Simulation summary

* LaRu<sub>2</sub>As<sub>2</sub> (I4/mmm), at the lattice parameters of LaRu<sub>2</sub>Si<sub>2</sub>: DFT-PBE near-Fermi-level density of states (DOS, window half-width ≈ 0.2 eV) 0.465 states/eV per atom, intraband plasma frequency ω<sub>p</sub> (isotropic average) 3.707 eV, intraband plasma energy for polarisation parallel to the basal plane 2.934 eV, c-axis Drude plasma frequency 4.901 eV, direction-averaged ρλ 16.28 10⁻¹⁶ Ω m², in-plane ρλ product 22.78 10⁻¹⁶ Ω m²